DFT results

## monoclinic GaHg7EuP15 (Cm, no. 8)
r2SCAN+rVV10 results
unit-cell volume (48 atoms): 1029 Å³

## orthorhombic PdNb3 (Cmmm, no. 65)
PBEsol results
unit-cell volume: 133.4 Å³
number of atoms in the cell: 8
volume per atom: 16.67 Å³

## rhombohedral Au3Ir3RhLa8 (R-3m, no. 166)
r2SCAN results
unit-cell volume (hexagonal axes, 45 atoms): 1334 Å³
volume per atom: 29.64 Å³

## hexagonal Cd2Ti (P63/mmc, no. 194)
PBEsol results
unit-cell volume (12 atoms): 232.9 Å³

## trigonal Zn2CuY3 (P-3m1, no. 164)
PET-OMAD-S (machine-learned potential) results
unit-cell volume (6 atoms): 127.7 Å³
volume per atom: 21.28 Å³

## cubic lithium zinc phosphide (F-43m, no. 216)
r2SCAN+D3(BJ) results
unit-cell volume (Z = 4): 181.5 Å³
volume per atom: 15.12 Å³

## triclinic C28H26N4S4 (P-1, no. 2)
HSE06+D3(BJ) results
remark: doubtful: the cell isn't fully relaxed
unit-cell volume (62 atoms): 642.0 Å³

## monoclinic Mn2Na3O4 (C2, no. 5)
r2SCAN results
unit-cell volume: 454.0 Å³
number of formula units Z: 4

## triclinic NTe2O (P-1, no. 2)
rVV10 results
unit-cell volume: 332.9 Å³
number of atoms in the cell: 16

## monoclinic TiCSi2O8 (C2, no. 5)
r2SCAN results
unit-cell volume: 286.9 Å³
number of atoms in the cell: 24

## orthorhombic Pb4SrSe2S3 (Immm, no. 71)
GAM results
unit-cell volume (20 atoms): 604.6 Å³

## Ni16Ti6Si7 G-phase
r2SCAN results
unit-cell volume (116 atoms): 1362 Å³

## orthorhombic Au3Mo (Pmmn, no. 59)
PBEsol results
unit-cell volume (Z = 2): 132.3 Å³

## rhombohedral Al2Ga3P4As (R3m, no. 160)
GFN1-xTB (tight binding) results
unit-cell volume (hexagonal axes, 30 atoms): 667.0 Å³

## monoclinic SnCdLu2O6 (Cm, no. 8)
r2SCANh results
unit-cell volume (20 atoms): 258.2 Å³

## rhombohedral Al3Ga2P5 (R3m, no. 160)
PBEsol results
unit-cell volume (hexagonal axes): 609.8 Å³
number of formula units Z: 3

## cubic Zr3P4 (I-43d, no. 220)
PBEsol results
unit-cell volume: 473.8 Å³
number of formula units Z: 4

## monoclinic Ge7Si (Cm, no. 8)
PBEsol results
unit-cell volume: 358.7 Å³
number of atoms in the cell: 16

## cubic tungsten dioxide (Fm-3m, no. 225)
r2SCAN+D3(BJ) results
unit-cell volume (Z = 4): 118.2 Å³

## Pb5CdSe3S3 (P4/mmm)
HSE06 results
unit-cell volume: 325.2 Å³
number of atoms in the cell: 12

## Ti2Ta2Ru2Co3Ni3 (P1)
MACE-MPA-0 (machine-learned potential) results
unit-cell volume (12 atoms): 160.8 Å³
volume per atom: 13.40 Å³

## trigonal LuBaO6I (P312, no. 149)
BLYP results
unit-cell volume: 161.8 Å³
number of atoms in the cell: 9

## Cs6AgAuO2 (P-6m2)
HSE06 results
unit-cell volume (10 atoms): 421.4 Å³
volume per atom: 42.14 Å³

## Zn6Te5Se (P31m)
MACE-MPA-0 (machine-learned potential) results
unit-cell volume: 345.0 Å³
number of formula units Z: 1

## trigonal CrAg2O2 (P-3m1, no. 164)
r2SCAN+U results
unit-cell volume (5 atoms): 65.40 Å³

## cubic CuIrSc2 (Fm-3m, no. 225)
HISS results
unit-cell volume (Z = 4): 268.3 Å³
volume per atom: 16.77 Å³

## rhombohedral Hg6CdSe7 (R3m, no. 160)
r2SCAN results
unit-cell volume (hexagonal axes, Z = 3): 1237 Å³

## orthorhombic Ga2Pt4TiMg (Amm2, no. 38)
MACE-MPA-0 (machine-learned potential) results
unit-cell volume: 251.8 Å³
number of formula units Z: 2

## monoclinic zinc iodate (P21, no. 4)
r2SCAN results
unit-cell volume: 267.8 Å³
number of formula units Z: 2

## triclinic SnInBSe5 (P-1, no. 2)
r2SCAN+rVV10 results
unit-cell volume (32 atoms): 806.7 Å³

## A15 Mo3Os (Pm-3n)
r2SCAN results
unit-cell volume: 122.7 Å³
number of formula units Z: 2

## CdS (P3m1)
PBEsol results
unit-cell volume (Z = 10): 496.2 Å³
volume per atom: 24.81 Å³